ordered Ba₀.₇₅Sr₀.₂₅ (P4/mmm, No. 123) by r²SCAN -> lattice constant a 5.022 angstrom, unit-cell edge length c 9.945 angstrom, volumetric mass density 3.307 g/cm³, nearest-neighbor distance averaged over all atoms 4.322 angstrom
CaLa₂Cr₂Ti₂O₁₂ (C2, No. 5) by r²SCAN+U -> La 5d PDOS per atom integrated over occupied states 1.1, band center ε_5d − E_VBM of occupied La states -3.28 eV, La 4f PDOS per atom integrated over occupied states 0.2, band center ε_4f − E_VBM of occupied La states -2.19 eV, Cr 3d PDOS per atom integrated over occupied states 3.9, band center ε_3d − E_VBM of occupied Cr states -3.15 eV
CaLaAgFeO₆ (P1, No. 1) by r²SCAN+U -> net magnetization 0.00 μB per atom
ordered Ba₀.₂₅Ca₀.₇₅Se (P4/mmm, No. 123), at 4 gigapascals by PBEsol -> low-frequency dielectric constant 13.8